Simulation summary

With MACE-MPA-0 (machine-learned potential), we obtain for MnSnTe3 (R3) (remark: doubtful: it relaxed to a cell whose proportions differ from the given one's by over 8%) a unit cell volume (hexagonal axes, 30 atoms) of 917.7 Å³.

With PET-MAD-S 1.6 (machine-learned potential), we obtain for PdPtSc$_2$ (Fm$\bar{3}$m, No. 225) a conventional cell volume (16 atoms) of 282.5 Å³.

With PET-MAD-S 1.6 (machine-learned potential), we obtain for GeMoSi$_3$W (Cm, No. 8) a volume of the unit cell of 164.8 Å³ and a number of formula units Z of 2.

With vdW-DF2, we obtain for O$_8$Sb$_2$Sr$_3$ (R$\bar{3}$m, No. 166) a volume of the unit cell (hexagonal axes) of 672.6 Å³ and a number of formula units Z of 3.